DFT results

nickel zinc antimonide Ni15Zn4Sb [P4/mmm, no. 123] by DFT (r2SCAN) → NN Ni–Zn separation 2.48 Å, distance between nearest nickel atoms 2.49 Å, NN Ni–Sb separation 2.54 Å
sodium barium copper oxide NaBaCuO2 [P2/c, no. 13] by r2SCAN shifted to the HSE06 gap → refractive index for 589 nm light polarised parallel to the b-axis 1.99, principal refractive index at 589 nm (27° from a) 2.01, RI at 589 nm (40° from the c axis) 2.05